r²SCAN predicts that B2 S6 Sr3 [#12] has an energy spacing of the two uppermost valence bands of 0.14 eV.
r²SCAN predicts that ZrPd4Zn5 [P4/mmm] has an energy width ΔE of the hyperbolic window of 0.00 eV and a mean imaginary dielectric constant ε₂ due to interband transitions at wavelengths of 800 to 2500 nm of 43.
r²SCAN gives Ge3Si13 [P1] a shear modulus μ of 66.7 GPa, an elastic modulus of 161 GPa, a Poisson's ratio ν of 0.21, a crystallographic density D$_x$ of 2.94 g/cm3, a bulk modulus of elasticity of 92.3 GPa and a universal anisotropy of 0.23.
r2SCAN shifted to the HSE06 gap predicts that Na$_3$Cu(NO$_3$)(P$_2$O$_7$)·3H$_2$O [#11] has an index of refraction along b at a wavelength of 589 nm of 1.49, a refractive index at 589 nm for light polarized at 7° to a of 1.56 and a refractive index approximately perpendicular to (001) at a wavelength of 589 nm of 1.58.
r²SCAN predicts that intermetallic FePd$_4$Ag [#47] has a density of states at the Fermi level of 0.50 per eV per atom.
vdW-DF-cx gives barium fluorotitanate [#225] a wavenumber of the lowest-lying optical phonon at the Brillouin zone centre (negative if imaginary) of -46.93 cm⁻¹.
r2SCAN+rVV10 predicts that Mg$_3$HgCl$_8$ (magnesium mercury chloride) [#166] has an E_above_hull of 22 meV/atom, a cohesive energy E$_c$ of 3.25 eV per atom, a crystallographic density D$_x$ of 3.34 g/cm3 and a ΔH$_f$ (incl. SOC) of -1.858 eV per atom.
r²SCAN predicts that intermetallic Hf$_2$Cu$_2$Al$_3$ [#63] has an optical dielectric constant (real part, 633 nm) of 0.12 and an imaginary part of the dielectric constant at a wavelength of 633 nm of 25.
r2SCAN+U predicts that O12 P3 Sn1 V2 [#5] has a minimum P–O interatomic distance of 1.51 angstrom, a minimum V–O interatomic distance of 1.81 angstrom and a minimum Sn–O interatomic distance of 2.22 angstrom.
r2SCAN + spin-orbit coupling gives CsTl$_2$BiBr$_6$ (cesium thallium bismuth bromide) [#146] a spin-splitting energy ΔE (VB) of 61 meV, a VB spin-splitting coefficient α of 0.31 eV Å and a SOC-induced conduction-band spin splitting of 200 meV.
r²SCAN predicts that Cu2 Ge1 Mg1 Se4 (110) [#121] (Se termination above 2 Cu, from the bulk band edges) has a CBM depth below vacuum of 5.2 eV.
r2SCAN+rVV10 gives Ni3GeS5 [P-1] a maximum local moment m$_{max}$ of 1.37 μ_B, a saturation magnetization of 0.00 T and a magnitude of the spin polarisation of the Fermi-level density of states of 0.00 %.
HSE06 with r2SCAN's spin-orbit shift gives MoSeS on ZrSe2 a theoretical band gap E$_g$ of ZrSe$_2$ of 1.08 eV and a theoretical band gap E$_g$ of MoSeS of 1.94 eV.
r²SCAN predicts that skutterudite Co$_2$Ge$_3$Te$_3$ has an occupation n_5s per Te atom of 1.8, an occupied Te 5s band centre relative to the VBM of -11.60 eV, an occupation n_5p per Te atom of 4.1 and an occupied Te 5p band centre relative to the VBM of -3.38 eV.
r2SCAN with HSE06's shift predicts that glassy In$_{0.59}$Si$_{0.27}$Ga$_{0.14}$O$_{1.635}$ (remark: a learned potential made the glass) has a real part of the refractive index at 633 nm of 1.898.
r²SCAN predicts that ErWO4Cl [C2/m] has a mean Er Bader volume of 12.7 Å^3, a mean W Bader volume of 11.4 Å^3, a mean O Bader volume of 15.8 Å^3 and a mean Cl Bader volume of 30.3 Å^3.
r²SCAN gives intermetallic HfCrIr$_2$ [#123] a magnitude of the Cr spin magnetic moment with spin-orbit coupling of 3.22 μ_B.
r²SCAN predicts that B1 O9 W1 Y3 [#173] (at 600 K) has a lattice thermal conductivity along the a axis within a single 100 nm grain of 1.4 W/mK, a lattice thermal conductivity along the b axis within a single 100 nm grain of 1.4 W/mK and a phonon thermal conductivity in the c direction inside one 100 nm grain of 1.8 W/mK.
r²SCAN gives Li$_3$CuV$_4$O$_{12}$ (lithium copper vanadium oxide) [#5] an energy spacing of the two uppermost valence bands of 0.36 eV.
MACE-MPA-0 (machine-learned potential) gives Ni substituting for Pd (next to 4 La and 8 Pd) in LaPd6Bi [P4/mmm] (1 in 24) a substitution energy of 1.1 eV.
r2SCAN with HSE06 band edges predicts that the Nb$_5$Si$_3$–Si(111) interface, with Sn segregation (remark: this method failed its lab check) has an electron barrier height of 0.44 eV and a hole barrier height of 0.68 eV.
r²SCAN predicts that As1 Ba1 F1 Mn1 [#129] (at 300 K) has a frequency at which the normalised accumulated lattice thermal conductivity for 100 nm crystallites reaches 50% of 67 cm⁻¹ and a frequency at which the normalised accumulated lattice thermal conductivity for 100 nm crystallites reaches 90% of 171 cm⁻¹.
HSE06 + spin-orbit coupling predicts that electrons in Au2SnS3 [Cmc21] has a Seebeck coefficient α for a doping density of 1e+18/cm³ at 300 K of -516 μV K⁻¹, a Seebeck coefficient α for a doping density of 1e+19/cm³ at 300 K of -321 μV K⁻¹, a Seebeck coefficient α for a doping density of 1e+20/cm³ at 300 K of -147 μV K⁻¹ and a Seebeck coefficient α for a doping density of 1e+21/cm³ at 300 K of -43 μV K⁻¹.
GGA-PBEsol predicts that α-strontium metasilicate (remark: doubtful) has a directionally averaged hole effective mass (harmonic mean) of 3.853 m0.
r2SCAN+U+rVV10 gives Br4 Fe3 O4 Sb2 [#64] an effective mass of electrons of 1.20 m0.
r2SCAN with HSE06 band edges gives the VPd$_2$–β-Ga$_2$O$_3$(001) interface (remark: this method failed its lab check) an electron barrier height of 0.49 eV and a hole barrier height of 3.70 eV.
r2SCAN+rVV10 gives C12H14BiBr5N2 [P21/c] a mean Bader charge on nitrogen atoms of -1.35 e, a mean Bader charge on hydrogen atoms of 0.12 e, a mean Bader charge on bismuth atoms of 1.54 e, a mean Bader charge on carbon atoms of 0.22 e and a mean Bader charge on bromine atoms of -0.63 e.
GGA-PBEsol gives BaMgZrSe$_4$ (barium magnesium zirconium selenide) [#125] (+2.4% biaxial strain in the (001) plane, other dimensions held) (remark: without LO-TO splitting) a highest optical phonon frequency at Γ of 328 cm⁻¹.
PET-OMat-S (machine-learned potential) predicts that Ba1 Fe1 O1 S1 [#11] has a bulk modulus B of 47 GPa.
r2SCAN+U predicts that Ca1 Fe2 O24 P6 Ti2 [#146] has a single-crystal elastic constant C11 of 111 GPa, a single-crystal elastic constant C12 of 1.4 GPa, a single-crystal elastic constant C13 of 50.7 GPa, a single-crystal elastic constant C33 of 159 GPa, a single-crystal elastic constant C44 of 60.0 GPa and a single-crystal elastic constant C14 of -7.5 GPa.
GGA-PBEsol predicts that CaPuO4 [R-3m] has a V/N of 12 Å³ per atom.
r2SCAN+rVV10 predicts that Cd3TeSe2 [Fdd2] (at 300 K) has a lattice thermal conductivity along the a axis within a single 100 nm grain of 1.6 W/mK, a lattice thermal conductivity along the b axis within a single 100 nm grain of 1.4 W/mK and a phonon thermal conductivity in the c direction inside one 100 nm grain of 1.6 W/mK.